Formula, Symmetry, Functional, Result
PbMg2HgTe4, P2/m, HSE, unit cell volume (Z = 1) 233.8 Å³; volume per atom 29.23 Å³
RbIrF6, R-3m, DFT-LDA, unit cell volume (hexagonal axes) 347.0 Å³; number of atoms in the cell 24